DFT results

Formula  Space group  Case  Theory  Remark  Result  measured
NiSi3P2  P1  (11-1) surface, ending in 2 Si over Si  r2SCAN meta-GGA  -  E$_{vac}$ − E$_F$ 5.14 eV  -
Ba2Pt6SnSb  C2/m  -  r2SCAN meta-GGA  -  d$_{NN}$(Pt–Sb) 2.63 Å; d$_{NN}$(Pt–Sn) 2.66 Å; d$_{NN}$(Ba–Pt) 3.29 Å  -
Hf$_3$Fe$_4$Ge$_4$  Immm  -  r2SCAN meta-GGA  -  hafnium 5d occupation number per atom 3.2; Hf 5d-band center vs. E$_F$ (occupied states) -2.74 eV; iron 3d occupation number per atom 6.8; Fe 3d-band center vs. E$_F$ (occupied states) -2.60 eV; germanium 4s occupation number per atom 1.3; Ge 4s-band center vs. E$_F$ (occupied states) -9.70 eV  -
SrCr$_2$O$_4$  P2$_1$/m  -  r2SCAN+U  -  elastic shear modulus 76.7 GPa; elastic modulus 196 GPa; Poisson's ratio σ 0.28; crystallographic density D$_x$ 5.03 g/cc; bulk modulus B 149 GPa; universal elastic anisotropy index 0.52  -
Hg$_3$SbI$_3$  Pm  -  PET-OMAD-S (machine-learned potential)  -  G$_{Hill}$ 6.01 GPa; E$_{VRH}$ 15.79 GPa; Poisson's ratio ν$_H$ in the Hill approximation 0.313; longitudinal sound velocity v$_l$ (polycrystalline) 1.830 km/s; speed of sound (shear waves, polycrystal) 0.954 km/s; θ$_D$ from elastic constants 93.19 K  -
NbRu$_4$Ga$_3$  Pmmm  -  r2SCAN meta-GGA  -  maximum ρλ over the transport axes 18.6 ×10⁻¹⁶ Ω m²  -
La$_2$CoCuGe$_4$  Amm2  -  r2SCAN meta-GGA  -  elastic constant C$_{11}$ 146 GPa; elastic constant C$_{12}$ 66.4 GPa; elastic constant C$_{13}$ 69.0 GPa; elastic constant C$_{22}$ 133 GPa; elastic constant C$_{23}$ 54.3 GPa; elastic constant C$_{33}$ 160 GPa  -
Hf$_2$ZrVZn$_2$Ga$_2$  C222  -  HSE06 hybrid DFT  -  calculated band gap E$_g$ 0.00 eV  -
ThRhAl  P$\bar{6}$2m  -  r2SCAN meta-GGA  metallic, and in good metals electrons carry most of the heat  B/G 2.81; longitudinal speed of sound 4.33 km/s; shear sound velocity 2.13 km/s; average sound velocity 2.39 km/s; T$_{Debye}$ 260 K; minimum lattice thermal conductivity κ$_{min}$ 0.64 W m-1 K-1  -
AgNCO  P2$_1$/m  -3% axial strain in the [100] direction  r2SCAN+D3(BJ)  -  lowest optical phonon frequency at Γ (imaginary shown as negative) 31.12 cm-1  -
Sr$_3$Si$_4$  Immm  -  r2SCAN meta-GGA  -  wavelength of the reflectance dip 670 nm; reflectance at the dip 25 %  -
SnGeSe$_2$  R3m  -  r2SCAN meta-GGA  -  B$_0$ 22 GPa  -
Y3HfSb4  P2/c  -  r2SCAN+rVV10  -  average Bader volume per Y atom 16.6 Å^3; average Bader volume per Hf atom 16.7 Å^3; average Bader volume per Sb atom 39.1 Å^3  -
TiAu$_2$Cu  P4/mmm  -  PBEsol+DMFT  -  largest local d moment surviving at long times in the paramagnet 0.476 μ_B; instantaneous d-shell moment (maximum over sites) 1.680 μ_B; quasiparticle mass enhancement 1.419  -
Ag2In2TeS3  C2  -  r2SCAN+rVV10  -  silver 4d occupation number per atom 9.8; occupied Ag 4d band centre relative to the VBM -3.21 eV; indium 5s occupation number per atom 1.0; occupied In 5s band centre relative to the VBM -6.55 eV; indium 5p occupation number per atom 1.6; tellurium 5s occupation number per atom 1.7  -
Pnma P2O5(100) on I-42d AgGaTe2(110)  -  -  r2SCAN+rVV10 with HSE06 band edges  -  valence-band offset (P$_2$O$_5$ minus AgGaTe$_2$) -5.73 eV; conduction-band offset (P$_2$O$_5$ minus AgGaTe$_2$) 0.822 eV  -
γ-InSe  -  -  r2SCANh  -  calculated minimum direct energy gap 1.247 eV  smallest direct gap 1.35 eV (rhombohedral)
MgZnMnO₄  Imma  -  r2SCAN+U shifted to the HSE06 gap  -  absorption threshold for vertical transitions at α = 1 μm⁻¹ 3.64 eV; calculated offset of the absorption onset above the band gap 0.67 eV; absorption threshold for vertical transitions at α = 10 μm⁻¹ 4.06 eV; 589 nm absorption coefficient due to k-conserving transitions 0.00 per μm; theoretical maximum power conversion efficiency of a 0.5 μm thick solar cell from direct absorption 0.7 %  -
CuIn$_5$Se$_4$S$_4$  F$\bar{4}$3m  -  HSE06 hybrid DFT  -  calculated direct band gap 1.14 eV; calculated SOC-corrected band gap 1.01 eV  CuIn5Se4S4 (phase not stated): band gap 1.3 eV (film, spray pyrolysis)
K$_3$NaSn$_3$Se$_8$  P4/nbm  -  r2SCANh  -  calculated direct band gap 2.52 eV  -
Er$_3$FeGe$_3$  Cmcm  -  r2SCAN meta-GGA  -  formation energy per atom -0.74 eV per atom  -
IrGe$_2$  Cmce  -  r2SCAN meta-GGA  -  average Bader volume per Ir atom 19.6 Å^3; average Bader volume per Ge atom 14.8 Å^3  -
CoNi  P4/nmm  -  r2SCAN meta-GGA  -  volume scaling exponent of the magnetic moment 0.52; bulk modulus B 219 GPa  -
B2 TbMg(100)/orthorhombic Y$_3$GaO$_6$(110)  -  -  r2SCAN+rVV10  -  minimum interfacial distance 2.05 Å; interface dipole (ID) 0.78 eV  -